Simulation summary

Crystal	Space group	Case	Method	Remark	Result
lead aluminate	Ama2	(010) facet	DFT-r2SCAN	-	surface formation energy 1.15 J/m2
melt-quenched amorphous titanium gallium tantalum oxide (Ga/(Ti+Ga+Ta) = 0.37, Ta/(Ti+Ga+Ta) = 0.06)	-	-	r2SCAN with HSE06's shift	a learned potential made the glass	calculated Tauc optical gap 4.209 eV; refractive index n at λ = 633 nm 2.211